Simulation summary

## Sr-Ag-Ga compound SrAg2Ga2 [I4/mmm]
r²SCAN results
states at the Fermi level: 0.43 per eV per atom

## Cl2 O5 Ra3 Tl2 [I4/mmm]
r²SCAN results
states at the Fermi level: 0.071 per eV per atom

## scandium hafnium iron arsenide (Sc3Hf3FeAs2) [P-62m]
r²SCAN results
states at the Fermi level: 0.59 per eV per atom

## ThNiPH [P4/nmm]
r²SCAN results
states at the Fermi level: 0.093 per eV per atom

## Ba-Mg-Au-Sn compound Ba2Mg3AuSn4 [P-4m2]
r²SCAN results
states at the Fermi level: 0.32 per eV per atom

## Nb-Ru-Pd compound NbRuPd2 [Pmma]
r²SCAN results
states at the Fermi level: 0.61 per eV per atom

## Sc-Co-Pt compound Sc5CoPt4 [P4/mmm]
r²SCAN results
states at the Fermi level: 0.53 per eV per atom

## CeNiSn [Pnma]
r²SCAN results
states at the Fermi level: 1.05 per eV per atom